Crystal  Space group  System  Theory  Energy of cleavage [J/m²]
3R-MoSe2  R3m  sheet, 2 layers  PBE+D3(BJ)  0.6
MoSTe  R3m  sheet, 2 layers  PET-OMAD-S+D3(BJ) (machine-learned potential)  1.1